Computed values

Compound & Space group & Method & Result \\
\hline
Sc$_{2}$Cu$_{2}$Al & P4/mbm, #127 & r²SCAN & absolute value of eQV_zz/h at the copper nucleus 21.5 MHz; highest zero-field quadrupole resonance frequency of the Cu nuclei 11.4 MHz; zz component of the Al electric-field-gradient tensor in its principal axis system 2.07 ×10²¹ V/m²; Al quadrupolar asymmetry parameter η$_{Q}$ 0.00; absolute value of eQV_zz/h at the aluminum nucleus 7.33 MHz; highest zero-field quadrupole resonance frequency of the Al nuclei 2.20 MHz \\
LiHgZn$_{2}$F$_{8}$ & Cmmm, #65 & r²SCAN & absolute value of eQV_zz/h at the zinc nucleus 13.5 MHz; highest zero-field quadrupole resonance frequency of the Zn nuclei 3.69 MHz \\
LiMnNp$_{2}$O$_{8}$ & Cmmm, #65 & r2SCAN+U & absolute value of eQV_zz/h at the manganese nucleus 6.92 MHz; highest zero-field quadrupole resonance frequency of the Mn nuclei 2.04 MHz \\
HfZrAg2Ge4 & P4mm & r²SCAN & absolute value of eQV_zz/h at the zirconium nucleus 8.71 MHz; highest zero-field quadrupole resonance frequency of the Zr nuclei 2.61 MHz; zz component of the Ag electric-field-gradient tensor in its principal axis system 1.23 ×10²¹ V/m²; Ag quadrupolar asymmetry parameter η$_{Q}$ 0.02 \\
LuVF$_{6}$ & C2/m, #12 & r2SCAN+U & absolute value of eQV_zz/h at the vanadium nucleus 10.7 MHz; highest zero-field quadrupole resonance frequency of the V nuclei 2.29 MHz \\
CuScSnTe3 & Cmcm & r2SCAN+rVV10 & absolute value of eQV_zz/h at the scandium nucleus 7.30 MHz; highest zero-field quadrupole resonance frequency of the Sc nuclei 1.56 MHz; zz component of the Sn electric-field-gradient tensor in its principal axis system -4.38 ×10²¹ V/m²; Sn quadrupolar asymmetry parameter η$_{Q}$ 0.71 \\
Rb$_{2}$AuBrF$_{8}$ & Immm, #71 & r²SCAN & absolute value of eQV_zz/h at the bromine nucleus 1185 MHz; highest zero-field quadrupole resonance frequency of the Br nuclei 592 MHz \\
ZrTiNb$_{2}$ & P4mm, #99 & r²SCAN & absolute value of eQV_zz/h at the titanium nucleus 4.83 MHz; highest zero-field quadrupole resonance frequency of the Ti nuclei 1.03 MHz \\
Cs2UI5Cl & I4mm & r2SCAN+U & absolute value of eQV_zz/h at the chlorine nucleus 4.52 MHz; highest zero-field quadrupole resonance frequency of the Cl nuclei 2.29 MHz \\
Ni$_{6}$ZnGe & P$\bar{6}$m2, #187 & r²SCAN & absolute value of eQV_zz/h at the germanium nucleus 7.84 MHz; highest zero-field quadrupole resonance frequency of the Ge nuclei 1.29 MHz \\
ZrInAl2 & P4/mmm & r²SCAN & absolute value of eQV_zz/h at the indium nucleus 175 MHz; highest zero-field quadrupole resonance frequency of the In nuclei 29.2 MHz; zz component of the Al electric-field-gradient tensor in its principal axis system 2.32 ×10²¹ V/m²; Al quadrupolar asymmetry parameter η$_{Q}$ 0.14; absolute value of eQV_zz/h at the aluminum nucleus 8.24 MHz; highest zero-field quadrupole resonance frequency of the Al nuclei 2.46 MHz \\
BaMgSn$_{6}$ & P4/mmm, #123 & r²SCAN & absolute value of eQV_zz/h at the magnesium nucleus 0.385 MHz; highest zero-field quadrupole resonance frequency of the Mg nuclei 0.116 MHz \\
Ni$_{2}$PdPtGe$_{2}$ & P4mm, #99 & r²SCAN & absolute value of eQV_zz/h at the palladium nucleus 58.6 MHz; highest zero-field quadrupole resonance frequency of the Pd nuclei 17.6 MHz \\
EuCrGeO$_{5}$ & Pbam, #55 & r2SCAN+U & absolute value of eQV_zz/h at the germanium nucleus 19.2 MHz; highest zero-field quadrupole resonance frequency of the Ge nuclei 3.20 MHz \\
Rb$_{2}$NaFeOF$_{5}$ & I4mm, #107 & r2SCAN+U & absolute value of eQV_zz/h at the oxygen nucleus 8.72 MHz; highest zero-field quadrupole resonance frequency of the O nuclei 2.61 MHz \\
BiIn$_{2}$AlSe$_{6}$ & C2/c, #15 & r2SCAN+rVV10 & absolute value of eQV_zz/h at the indium nucleus 241 MHz; highest zero-field quadrupole resonance frequency of the In nuclei 39.2 MHz; zz component of the Al electric-field-gradient tensor in its principal axis system -1.68 ×10²¹ V/m²; Al quadrupolar asymmetry parameter η$_{Q}$ 0.82; absolute value of eQV_zz/h at the aluminum nucleus 5.96 MHz; highest zero-field quadrupole resonance frequency of the Al nuclei 1.62 MHz \\
Na2Cu(SO4)2·2H2O & P21/c & r2SCAN+U & absolute value of eQV_zz/h at the copper nucleus 102 MHz; highest zero-field quadrupole resonance frequency of the Cu nuclei 51.2 MHz; zz component of the S electric-field-gradient tensor in its principal axis system 1.90 ×10²¹ V/m²; S quadrupolar asymmetry parameter η$_{Q}$ 0.34; absolute value of eQV_zz/h at the sulfur nucleus 3.19 MHz; highest zero-field quadrupole resonance frequency of the S nuclei 1.63 MHz \\
NiHfF$_{6}$ & R$\bar{3}$, #148 & r2SCAN+U & absolute value of eQV_zz/h at the hafnium nucleus 128 MHz; highest zero-field quadrupole resonance frequency of the Hf nuclei 27.4 MHz; zz component of the F electric-field-gradient tensor in its principal axis system 7.85 ×10²¹ V/m²; F quadrupolar asymmetry parameter η$_{Q}$ 0.14 \\
MnHC2O3 & P21/c & r²SCAN & absolute value of eQV_zz/h at the hydrogen nucleus 0.270 MHz; highest zero-field quadrupole resonance frequency of the H nuclei 0.203 MHz \\
MgHf$_{2}$In$_{5}$ & Pbam, #55 & r²SCAN & absolute value of eQV_zz/h at the hafnium nucleus 85.0 MHz; highest zero-field quadrupole resonance frequency of the Hf nuclei 17.8 MHz \\
Ca$_{2}$ZnO$_{3}$ & Immm, #71 & r²SCAN & absolute value of eQV_zz/h at the zinc nucleus 11.4 MHz; highest zero-field quadrupole resonance frequency of the Zn nuclei 3.28 MHz \\
Mg$_{2}$Pd$_{8}$Sb & C2/m, #12 & r²SCAN & absolute value of eQV_zz/h at the antimony nucleus 117 MHz; highest zero-field quadrupole resonance frequency of the Sb nuclei 34.5 MHz \\
BaMg$_{2}$Au$_{4}$Zn & R$\bar{3}$m, #166 & r²SCAN & absolute value of eQV_zz/h at the magnesium nucleus 6.16 MHz; highest zero-field quadrupole resonance frequency of the Mg nuclei 1.85 MHz; zz component of the Zn electric-field-gradient tensor in its principal axis system 1.76 ×10²¹ V/m²; Zn quadrupolar asymmetry parameter η$_{Q}$ 0.00; absolute value of eQV_zz/h at the zinc nucleus 5.18 MHz; highest zero-field quadrupole resonance frequency of the Zn nuclei 1.55 MHz \\
Bi2MnBr8 & C2/m & r2SCAN+U+rVV10 & absolute value of eQV_zz/h at the manganese nucleus 11.4 MHz; highest zero-field quadrupole resonance frequency of the Mn nuclei 3.29 MHz \\